Calculated properties

At the r²SCAN level, CsIrTaO6 in Imma (temperature: 300) shows a four-phonon contribution to the total scattering rate of heat-carrying phonons at 300 K (BTE, r2SCAN) of 14.4 % and a phonon mean free path at 50% cumulative lattice thermal conductivity at 300 K (BTE, r2SCAN) of 16.2 nm.
According to r²SCAN, Cs2Rb8Cr11Te16 in Cm (temperature: 300) has a four-phonon contribution to the total scattering rate of heat-carrying phonons at 300 K (BTE, r2SCAN) of 20.7 % and a phonon mean free path at 50% cumulative lattice thermal conductivity at 300 K (BTE, r2SCAN) of 3.4 nm.